DFT results

Rb₂Nd(NO₃)₅·4H₂O (space group No. 9) / DFT (r2SCAN) / volume 12.2 Å³/atom
Pt3 Sc1 Si4 Y2 (space group No. 115) / DFT (r2SCAN) / elastic constant (C11) 199 GPa / elastic constant (C12) 96.2 GPa / elastic constant (C13) 118 GPa / elastic constant (C33) 206 GPa / elastic constant (C44) 60.5 GPa / elastic constant (C66) 51.9 GPa